First-principles data

## Cd3HgS2Se2 [#160], (11-20) face, 4.2 Å thin film
hybrid DFT (HSE06) results
theoretical smallest valence-to-conduction band gap at the same k-point: 2.611 eV

## Pb3Sn3S4Se2 [#156], ε_[11-20] = -1%, uniaxial
MS0 results
remark: doubtful: the cells may differ in a second way, such as a distortion that only some of them made, so their differences needn't come from the stated change
theoretical smallest valence-to-conduction band gap at the same k-point: 0.293 eV

## potassium rubidium sulfide (KRbS) [#194]
HSE03 results
theoretical smallest valence-to-conduction band gap at the same k-point: 2.613 eV

## gallium telluride (Ga2Te3) [#109]
AK13 results
theoretical smallest valence-to-conduction band gap at the same k-point: 1.855 eV